Simulation summary

Ti4AlSiC2 (#187) by PBEsol -> enthalpy of formation -0.83 eV per atom